Mg4 Mn1 N6 Ta1 (space group C2) / r2SCAN / volume 9.9 A^3/atom